{"compound": "RbCuPdSe5", "space_group": "P21/m", "method": "DFT-r2SCAN", "mean Bader basin volume (Rb) [Å³]": 28.8, "mean Bader basin volume (Cu) [Å³]": 14.4, "mean Bader basin volume (Pd) [Å³]": 21.5, "mean Bader basin volume (Se) [Å³]": 28.5}
{"compound": "Ca4Bi2O(001) deposited on trigonal silica(10-11), fit 2", "method": "r2SCAN+rVV10", "shortest distance across [Å]": 2.15}
{"compound": "(001) Pd3CuZn surface", "space_group": "No. 63", "system": "t_film = 8.1 Å", "method": "DFT-r2SCAN", "surface energy [J/m²]": 1.61}
{"compound": "KDyCdTe3", "space_group": "No. 63", "method": "r2SCAN+rVV10", "volume [Å³ per atom]": 33.6}
{"compound": "KInTe2", "space_group": "No. 140", "method": "a photodiode's simulation (drift-diffusion, with HSE06's gap and AMSET on r2SCAN's bands)", "remark": "for evenly absorbed light, since the calculation absorbs none", "photodiode bandwidth [GHz]": 0.91, "saturation current density [A/cm²]": 157.6}
{"compound": "Mg6In8Ga", "space_group": "No. 148", "method": "DFT-r2SCAN", "elastic constant (C11) [GPa]": 60.8, "elastic constant (C12) [GPa]": 30.2, "elastic constant (C13) [GPa]": 31.9, "elastic constant (C33) [GPa]": 64.7, "elastic constant (C44) [GPa]": 10.8, "elastic constant (C14) [GPa]": -1.1}
{"compound": "Y4Ga3Sn", "space_group": "Pmm2", "method": "DFT-r2SCAN", "nearest neighbours (Ga–Ga) [Å]": 2.62, "nearest neighbours (Ga–Sn) [Å]": 2.74, "nearest neighbours (Y–Ga) [Å]": 3.03}
{"compound": "LaGaOS2", "space_group": "No. 57", "method": "DFT-r2SCAN", "highest mode slope [cm-1/GPa]": 7.5, "highest mode Gruneisen parameter": 0.90, "least Gruneisen parameter of modes from 50 cm-1": 0.37, "bulk modulus [GPa]": 85}
{"compound": "SrZn2PbTeSe3", "space_group": "No. 6", "method": "DFT-HSE06", "mean distance from the Zn site to its 6 nearest neighbours [Å]": 3.070}
{"compound": "Mg3BN3", "space_group": "No. 123", "method": "DFT-r2SCAN", "gap slope with pressure [meV/GPa]": -2.1, "calculated gap slope with log volume [eV]": 0.26, "calculated least direct gap slope with log volume [eV]": 0.52, "hydrostatic bulk modulus [GPa]": 124}
{"compound": "Pd4Ag3", "space_group": "R-3m", "method": "revTPSS", "volume [Å³ per atom]": 15.3}
{"compound": "Hf3Co4Zn", "space_group": "No. 166", "method": "DFT-r2SCAN", "mean Bader basin volume (Hf) [Å³]": 13.3, "mean Bader basin volume (Co) [Å³]": 15.9, "mean Bader basin volume (Zn) [Å³]": 13.4}
{"compound": "LiAl2SiB6O13(OH)3", "space_group": "No. 8", "method": "DFT-HSE06", "calculated band gap [eV]": 7.73}
{"compound": "Rb4UBr7", "space_group": "No. 12", "method": "DFT-HSE06", "calculated band gap [eV]": 2.65}
{"compound": "Mg8ZnN6", "space_group": "No. 69", "method": "DFT-r2SCAN", "net moment [μB per atom]": 0.00}
{"compound": "Sc2(CN2)3", "space_group": "R-3c", "system": "interstitial Sc, in equilibrium with the phases into which the crystal would decompose", "method": "r2SCAN with HSE06 band edges", "remark": "further charges may be stable", "formation energy with Fermi level in mid gap [eV]": 1.47}
{"compound": "AgCd2GaSe4", "space_group": "I-42m", "system": "(001) surface", "method": "r2SCAN+rVV10", "surface energy [J/m²]": 0.55}
{"compound": "La8CoIr2", "space_group": "No. 12", "method": "DFT-r2SCAN", "plasma frequency [eV]": 2.01, "rms Fermi velocity [×10⁵ m/s]": 2.60, "resistivity times mean free path [×10⁻¹⁶ Ω m²]": 33.6, "lowest plasma frequency [eV]": 1.85, "highest plasma frequency [eV]": 2.09, "resistivity times mean free path along best axis [×10⁻¹⁶ Ω m²]": 30.9}
{"compound": "TiSiC2", "space_group": "R3m", "system": "-1% uniaxial strain along [0001]", "method": "rSCAN", "volume [Å³ per atom]": 11.6}
{"compound": "NbNi8Pt3", "space_group": "No. 156", "method": "DFT-r2SCAN", "sizes of spin moments (with spin-orbit coupling, Pt) [μB]": 0.10, "net spin moment (with spin-orbit coupling) [μB per formula unit]": 4.66}
{"compound": "LaAgAu", "space_group": "No. 71", "method": "DFT-r2SCAN", "volume [Å³ per atom]": 24.4}
{"compound": "L12 TiPd3", "space_group": "Pm-3m", "system": "Sb substituting for Ti, 1 in 8", "method": "PET-OMAD-S (machine-learned potential)", "substitution energy [eV]": 1.19}
{"compound": "Cd2Be2SSe3", "space_group": "P3m1", "method": "DFT-HSE06", "volume [Å³ per atom]": 21.9}
{"compound": "AgZn3InS5", "space_group": "P1", "system": "Mg on In's site, site 1a at 0.5 0.74 0.2, in the growth that favours it most", "method": "r2SCAN with HSE06 band edges", "remark": "further charges may be stable", "formation energy with Fermi level in mid gap [eV]": 0.12}
{"compound": "CdSb2I2", "space_group": "No. 166", "method": "r2SCAN+D4", "volume [Å³ per atom]": 36.8}
{"compound": "LiSeAsS", "space_group": "No. 8", "system": "+1% (100) biaxial strain", "method": "MN12-SX", "calculated smallest direct gap [eV]": 1.100, "median energy of the optical transitions [eV]": 1.874}
{"compound": "beta-Ga2O3", "system": "S(O)–Li(i) center", "method": "PBE0", "transition level above valence band (+3/+1) [eV]": 1.69}
{"compound": "NbOBr2I", "space_group": "No. 12", "method": "r2SCAN+D3(BJ)", "hole mass (harmonic mean over directions) [m_e]": 1.449}
{"compound": "Y2Sc2Te2Se3S2", "space_group": "No. 2", "method": "r2SCANh", "calculated least direct gap [eV]": 0.66, "density [g/cm³]": 4.77, "energy above competing phases [meV/atom]": 81}
{"compound": "Rb3Ac3PuS8", "space_group": "R-3m", "method": "r2SCAN+rVV10", "energy above hull [meV/atom]": 47, "cohesive energy [eV/atom]": 4.90, "density [g/cm³]": 4.75, "formation energy with spin-orbit coupling [eV/atom]": -2.084}
{"compound": "LiSrRhF6", "space_group": "P312", "method": "DFT-HSE06", "calculated least direct gap [eV]": 4.70}
{"compound": "Ca12MgPd5", "space_group": "No. 71", "method": "DFT-r2SCAN", "energy of formation [eV per atom]": -0.43}